Formula  Symmetry  Case  Functional  Remark  Result  experiment
monoclinic BaTeO3  P21/c, monoclinic  -  r2SCAN+rVV10 shifted to the HSE06 gap  -  energy at which direct absorption first reaches 1 per micrometre 5.12 eV; theoretical energy difference ΔE (absorption onset minus band gap) 0.04 eV; energy at which direct absorption first reaches 10 per micrometre 5.18 eV; α at 589 nm (direct transitions only) 0.00 per μm; ideal PCE at 0.5 μm absorber thickness (direct transitions only) 0.0 %  -
Tl2In3I5  C2/m  -  r2SCAN+rVV10  -  theoretical bandgap 1.52 eV  -
tetragonal NbSiSb  P4/nmm, tetragonal  -  r2SCAN with spin–orbit coupling  The undoped crystal's own electrons and holes change the coefficient by 10 μV/K or more up to 10²¹ per cm³ at 300 K, up to 10²¹ at 600 K and up to 10²¹ at 900 K, and the second set's often at heavier doping and lower temperature too. Those values, of which some even have their sign reversed, hang on the overlap, and on giving electrons and holes the same relaxation time. HSE06 gives these bands no gap  undoped a-axis Seebeck coefficient at 300 K -8 μV K⁻¹; undoped a-axis Seebeck coefficient at 600 K -8 μV K⁻¹; undoped a-axis Seebeck coefficient at 900 K -6 μV K⁻¹; intrinsic Seebeck coefficient along the c axis at 600 K -10 μV K⁻¹; intrinsic Seebeck coefficient along the c axis at 900 K -13 μV K⁻¹  -
monoclinic Co6C13O12S2  Cc, monoclinic  neutral O monovacancy, oxygen-rich environment  r2SCAN+rVV10  -  defect formation enthalpy ΔH_f 5.87 eV  -
orthorhombic Ca4Bi6O13  Amm2, orthorhombic  -  GGA-PBEsol  -  frequency of the lowest Γ-point optical mode (negative values denote imaginary frequencies) 48.28 1/cm; one-third of the trace of the high-frequency dielectric tensor 5.620; zero-frequency electronic refractive index (directional average) 2.371  -
orthorhombic Be2SbN3  Cmc21, orthorhombic  -  r2SCAN meta-GGA  -  theoretical bandgap 2.32 eV  -
orthorhombic MgTi3N  Cmcm, orthorhombic  -  r2SCAN meta-GGA  -  E_f -0.77 eV atom⁻¹  -
monoclinic Ba5PdAg2  C2/c, monoclinic  -  r2SCAN meta-GGA  -  Ba 5p electron count per atom (filled states) 6.0; centre of gravity of the occupied Ba 5p states with respect to the Fermi energy -14.48 eV; Pd 4d electron count per atom (filled states) 9.7; centre of gravity of the occupied Pd 4d states with respect to the Fermi energy -2.97 eV; Ag 4d electron count per atom (filled states) 9.9; centre of gravity of the occupied Ag 4d states with respect to the Fermi energy -4.90 eV  -
Ti4ZnGa11  P4mm  -  r2SCAN meta-GGA  -  bare Drude plasma energy 3.89 eV; smallest principal Drude plasma energy ħω_p 2.52 eV; lowest plasmon energy 15.17 eV; solar absorptivity of the opaque material 44 %; T_lum (film thickness 10 nm) 14 %; bandwidth of hyperbolic dispersion 0.00 eV  -
BeSi2S  R3m  -  r2SCAN meta-GGA  -  theoretical smallest direct gap 1.92 eV  -
triclinic TlMoH2Cl8  P-1, triclinic  -  r2SCAN+U+rVV10  -  theoretical bandgap 0.77 eV  -
trigonal KPuF6  P-31c, trigonal  -  r2SCAN+U  -  electric field gradient V_zz at K -2.19 ×10²¹ V/m²; η_Q(K) 0.00; size of the K NMR quadrupolar coupling C_Q 3.20 MHz; highest nuclear quadrupole resonance frequency of potassium 1.60 MHz; electric field gradient V_zz at F 7.86 ×10²¹ V/m²; η_Q(F) 0.04  -
triclinic Cu2ZnSnSe3S  P1, triclinic  Cu monovacancy, Wyck. 1a, frac. coords. 0.3 0.76 0.53  HSE06 hybrid DFT  -  acceptor ionization energy (-/0) 0.03 eV; (-/0) CTL below the CBM 0.87 eV  -
rhombohedral Ta3CSe3  R-3, rhombohedral  -  HSE06 hybrid DFT  -  theoretical E_g^SOC 0.00 eV  -
rhombohedral Ag3SI  R3, rhombohedral  -  r2SCAN meta-GGA  -  dω/dP of the highest-frequency phonon 8.9 cm-1/GPa; mode Grüneisen parameter γ(ω_max) 1.68; minimum mode Grüneisen parameter for frequencies at or above 50 cm-1 1.43; elastic bulk modulus 47 GPa  -
Bi3(TeO6)(BO3)  P63  N on O's site, site 6c at 0.12 0.58 0.72  r2SCAN with HSE06 band edges  -  unpaired-spin count for q = +3 0.00; unpaired-spin count for q = +2 1; unpaired-spin count for q = 0 1; unpaired-spin count for q = -1 0.00  -
cubic RuRhGa2  Fm-3m, cubic  (111) slab, terminated by a half-occupied layer of Rh over Ga  r2SCAN meta-GGA  -  outward relaxation of surface Rh atoms relative to the slab center -0.27 Å  -
monoclinic Ag2In2SiSe6  Cc, monoclinic  -  r2SCAN+rVV10  -  E above hull 0.0 meV/atom; cohesive energy of the solid 3.49 eV atom⁻¹; density 5.58 g/cm3  density 5.5941 g/cm³ (monoclinic, calculated from X-ray cell)
tetragonal Cu2MgGeTe4  I-42m, tetragonal  gap: own, wavelength: 193, period: 100, width: 30, height: 150  Meep, on r2SCAN+rVV10  -  wire grid polarizer contrast ratio at 193 nm 20.9 dB; wire grid polarizer transmission (193 nm) 31 %  -
MgGaAlO4  P4122  -  r2SCAN meta-GGA  -  highest infrared-active longitudinal optical mode frequency 785 1/cm  -
Rh4Co5  I4/mmm  -  r2SCAN meta-GGA  -  cell parameter a 7.920 Å; unit cell dimension c 3.600 Å; density 10.39 g/cm3; average nearest-neighbour interatomic distance 2.566 Å; average distance d_avg from Rh to the 12 nearest atoms 2.618 Å  -
tetragonal Mg3ZrIn4  I4/mmm, tetragonal  -  r2SCAN meta-GGA  -  E_f -0.19 eV atom⁻¹  -
orthorhombic SrPd2Al5  Immm, orthorhombic  -  r2SCAN meta-GGA  -  spectral position of the reflectivity minimum 570 nm; R_min at the reflectivity dip 52 %  -
Ta2Cu2Si2AsP  P4mm  -  r2SCAN meta-GGA  -  density 9.316 g/cm3; average nearest-neighbour interatomic distance 2.498 Å; cell parameter a 3.487 Å; unit cell dimension c 9.545 Å; average Ta-site bond length (first coordination sphere) 2.750 Å  -